DFT results

Y2UO6 in Immm by DFT (r2SCAN) => formation energy per atom -3.7 eV per atom
Ir3Au in R-3m by DFT (LDA) (remark: doubtful: it includes the strain energy of another functional's geometry) => formation energy per atom 0.2 eV per atom
Sr7CaTi8O24 in Pm-3m by DFT (r2SCAN) => formation energy per atom -3.4 eV per atom
tetragonal barium dicarbide in I4/mmm by SCAN => formation energy per atom -0.1 eV per atom; vs lab value: formation enthalpy -18 kcal/mol (298 K)
RhPd2PtGe2 in Pmc21 by DFT (r2SCAN) => formation energy per atom -0.5 eV per atom
Hf2Ti2In in Pmmm, 1 + 1 superlattice by DFT (PBEsol) => formation energy per atom -0.1 eV per atom
SrHfSnS5 in C2/m by DFT (r2SCAN) => formation energy per atom -1.5 eV per atom
CaGeTe2 in P4/mmm by DFT (r2SCAN) => formation energy per atom -0.9 eV per atom
Ba3AgIn2 in Cmmm by DFT (r2SCAN) => formation energy per atom -0.4 eV per atom
CeNi3Zn2 in P6/mmm by r2SCAN+rVV10 => formation energy per atom -0.3 eV per atom
Ba6Pt2PI3 in C2/m by r2SCAN+rVV10 => formation energy per atom -1.4 eV per atom
Y8C3N in R-3m by r2SCAN+rVV10 => formation energy per atom -0.6 eV per atom
La3NbO7 in Cmcm by DFT (r2SCAN) => formation energy per atom -3.6 eV per atom
Rb2CeAg2Te4 in C2/m by r2SCAN+rVV10 => formation energy per atom -1.0 eV per atom
Mn2Te3Se in Pm by r2SCAN+rVV10 => formation energy per atom -0.5 eV per atom
AuIn2AsTe2 in I-4m2 by PET-OMAD-S (machine-learned potential) => formation energy per atom -0.2 eV per atom
FeB-type titanium monosilicide by PBE+D3 => formation energy per atom -0.9 eV per atom; vs lab value: formation enthalpy -39.2 kcal/mol (orthorhombic)